First-principles data

Calculations on Sc2Ir5GaB2 [P4/mbm] with r2SCAN meta-GGA yield an enthalpy of formation of -0.91 eV per atom.

With r2SCAN meta-GGA, we obtain for Li3NaO4Si [I41/a, #88] an enthalpy of formation of -2.51 eV per atom.